Calculated properties

1. TiSc3O6 (P-1): PBEsol+U highest longitudinal-optic (LO) polar mode frequency 721 cm^-1
2. MgCu2SiS4 (Pmn21), Co_Mg center: DD-RSH-CAM (+1/0) donor level above the valence band 0.50 eV, (+1/0) donor level below the conduction band 3.33 eV, (0/-1) acceptor level above the valence band 3.66 eV, (0/-1) acceptor level below the conduction band 0.17 eV
3. NiRuBe2 (Fm-3m): r2SCAN calculated density 7.63 g/cm³, formation energy ΔE_cp relative to the most competing phases 66 meV/atom, cohesive energy (E_coh) 4.98 eV per atom, electronic density of states at the Fermi level N(E_F) 0.48 per eV per atom
4. BaNiAl (P213): r2SCAN imaginary dielectric function ε_2 (interband only) at 0.5 eV 32, imaginary dielectric function ε_2 (interband only) at 0.75 eV 17, imaginary dielectric function ε_2 (interband only) at 1 eV 12, imaginary dielectric function ε_2 (interband only) at 1.25 eV 21, imaginary dielectric function ε_2 (interband only) at 1.5 eV 24, imaginary dielectric function ε_2 (interband only) at 2 eV 19